First-principles data

Q: What does DFT (PBEsol) give for Ta4C5 (I4/m)?
A: The electronic density of states near the Fermi level (within about 0.2 eV) is 0.386 states/eV per atom.